Simulation summary

Task: estimate the r²SCAN result for CaRhAl [Pbcm, No. 57].
Answer: V_zz at the Ca nucleus -3.20 ×10²¹ V/m², η_Q(Ca) 0.58, Ca quadrupolar coupling constant C_Q (absolute value) 3.16 MHz, highest NQR transition frequency for Ca 0.653 MHz, V_zz at the Rh nucleus 5.81 ×10²¹ V/m² and η_Q(Rh) 0.81